DFT results

We ran DFT (r2SCAN) on CsRbNa2Zr2O6 in Amm2 and found that its unit cell volume is 412.9 Å³, its number of atoms in the cell is 24 and its volume per atom is 17.20 Å³.